Within r2SCAN, a neutral vacancy on the Mg sublattice in Au3La3Mg2Tl (space group No. 38) (Mg-rich regime) is found to have a unrelaxed formation energy of 1.61 eV.

A N atom occupying an O lattice site in valentinite (diantimony trioxide) (Wyckoff 8e, x = 0.15, y = 0.06, z = 0.86) was studied in r2SCAN with HSE06 band edges, where its transition level below conduction band (+1/0) equals 2.61 eV, its transition level above valence band (0/-1) equals 0.70 eV and its transition level below conduction band (0/-1) equals 2.49 eV.

The S self-interstitial in Ge4SSe3 (space group No. 2) (in the growth limit that most favours this defect) was studied in r2SCAN+rVV10 with HSE06 band edges (remark: further charges may be stable), where its formation energy with Fermi level at valence band top (charge +2) equals 1.51 eV, its formation energy with Fermi level at valence band top (charge +1) equals 1.91 eV, its formation energy with Fermi level at valence band top (charge 0) equals 1.74 eV and its formation energy with Fermi level at valence band top (charge -2) equals 3.73 eV.

Within r2SCAN, L21 Ag2InSm is found to have a bulk modulus of 83 GPa.

As2FeKO7 (space group No. 2) was studied in r2SCAN+U, where its effective density of valence states at 300 K equals 9.7e+20 per cm³, its distance to the next valence band of its spin equals 0.00 eV and its distance to the valence top of the other spin equals 0.03 eV.

GaNSc2V (space group No. 123) was studied in r2SCAN, where its nearest neighbours (V–N) equals 2.02 Å, its nearest neighbours (Sc–N) equals 2.18 Å and its nearest neighbours (Sc–Ga) equals 2.97 Å.

Within r2SCAN, Ac2Rh3PdGe4 (space group P-4m2) is found to have a logarithmic mean energy of the phonons that couple in r2SCAN of 7.7 meV, a London penetration depth without defects in r2SCAN of 69 nm, a coherence length without defects of 75 nm, a spread of the superconducting gap over the Fermi surface in r2SCAN of 137 % and a product of λ and the phonons' mean square energy in r2SCAN of 124 meV².

A Sr-on-Sm antisite defect in double perovskite O6SbSmSr2 (in the growth limit that most favours this defect) was studied in r2SCAN with HSE06 band edges, where its formation energy with Fermi level in mid gap equals -0.44 eV.

BaGaGeNSr (space group No. 11) was studied in HSE06, where its calculated band gap equals 0.36 eV.

Within r2SCAN+U, F5FeMg (space group No. 14) is found to have a vibrational free energy (50 K) of 55 meV/atom, a vibrational free energy (100 K) of 54 meV/atom, a vibrational free energy (200 K) of 43 meV/atom, a vibrational free energy (298 K) of 24 meV/atom, a vibrational free energy (600 K) of -72 meV/atom and a vibrational free energy (1000 K) of -257 meV/atom.

Within SevenNet-l3i5 (machine-learned potential), Ga2Al5P4Sb3 (space group R3m) (+1.5% biaxial strain in the (11-20) plane) is found to have a volume of 24.9 Å³/atom.

Within r2SCAN+rVV10, a neutral vacancy on the Te sublattice in CaTe3Y2 (space group No. 164) (Te-rich regime) is found to have a formation energy of 3.77 eV.

Within r2SCAN, O24Sb3Sc11 (space group No. 1) is found to have a shear modulus of 86.9 GPa, a Young's modulus of 225 GPa, a Poisson ratio of 0.30, a density of 4.77 g/cm³, a hydrostatic bulk modulus of 183 GPa and a universal anisotropy index of 0.43.

Within r2SCAN, amorphous Ni51N28Si21 (remark: a learned potential made the glass; the alloy has partly unmixed) is found to have a density of 6.18 g/cm³.

As3CsRb (space group No. 69) was studied in HSE06 (remark: doubtful), where its electron effective mass equals 1.21 m_e.

Ga4Mg3Y2 (space group No. 64) was studied in r2SCAN, where its electrons per atom (filled shells, Y 4d) equals 2.2, its band centre from the Fermi level (filled shells, Y 4d) equals -1.79 eV, its electrons per atom (filled shells, Ga 4s) equals 1.3, its band centre from the Fermi level (filled shells, Ga 4s) equals -6.26 eV, its electrons per atom (filled shells, Ga 4p) equals 2.7 and its band centre from the Fermi level (filled shells, Ga 4p) equals -2.41 eV.

C3In5N (space group No. 186) (under biaxial strain of +1.5% in the (10-10) plane) was studied in vdW-DF2, where its energy relative to the unstrained cell equals 2.742 meV/atom and its mean in-plane stress, positive in tension equals 1.619 GPa.

Bi2O2Sr5 (space group No. 12) was studied in HSE06, where its formation energy equals -1.73 eV/atom.

Within HSE06, a vacancy on the Al sublattice in monoclinic AlGaO3 (remark: further charges may be stable) is found to have a transition level above valence band (+2/+1) of 0.35 eV, a transition level below conduction band (+2/+1) of 4.83 eV, a transition level above valence band (+1/-1) of 1.45 eV, a transition level below conduction band (+1/-1) of 3.73 eV, a transition level above valence band (-1/-2) of 1.83 eV and a transition level below conduction band (-1/-2) of 3.36 eV.

Within r2SCAN, Co2Pd5Pt4 (space group No. 10) is found to have a magnetic moment of 0.69 μB/atom.

Ta6FeP2 (space group P-62m) was studied in MACE-MPA-0 (machine-learned potential) (remark: without LO-TO splitting), where its highest zone-center phonon equals 253 cm-1.

Ca3Ir8La (space group No. 156) was studied in r2SCAN, where its states at the Fermi level equals 0.60 per eV per atom.

CdCl2I2Rb2 (space group No. 40) was studied in HSE06, where its calculated least direct gap equals 4.52 eV, its calculated band gap with spin-orbit coupling equals 4.24 eV and its calculated least direct gap with spin-orbit coupling equals 4.24 eV.

MgSe2(110) [Pa-3] deposited on RbI(110) [Fm-3m] was studied in r2SCAN+rVV10, where its work of separation equals 0.438 J/m², its shortest distance across equals 2.89 Å and its interface dipole equals 1.43 eV.